Q: What does r2SCAN+rVV10 give for ScHf3Te8 (No. 166)?
A: The NN Hf–Te separation is 2.87 Å and the NN Sc–Te separation is 2.90 Å.